Simulation summary

Mg2CuZn [Cmcm]; r2SCAN meta-GGA; unit cell volume (Z = 4): 264.3 Å³